formula	space group	method	result
Ta2Al	I4/mmm	HSEsol+SOC	cell volume V 101.9 Å³; number of formula units Z 2
TiNb2Ir4Al	R-3m	DFT-PBEsol	conventional cell volume (hexagonal axes) 363.6 Å³; number of atoms in the cell 24
Mg3Ga2S6	R3	r2SCAN+rVV10	unit-cell volume (hexagonal axes, Z = 3) 750.1 Å³
ScNi4Ga	Cmmm	MACE-MPA-0 (machine-learned potential)	unit cell volume 160.3 Å³; number of formula units Z 2
TmHO	F-43m	DFT (r2SCAN)	conventional cell volume (Z = 4) 137.5 Å³
BaSr3Cl4I4	I4mm	DFT (r2SCAN)	unit cell volume 885.6 Å³; number of formula units Z 2; volume per atom 36.90 Å³
ε-Ni3N	-	DFT (r2SCAN)	unit cell volume 76.80 Å³; number of formula units Z 2
Li2Be3SiN4	P-3m1	DFT (r2SCAN)	volume of the unit cell 156.2 Å³; number of atoms in the cell 20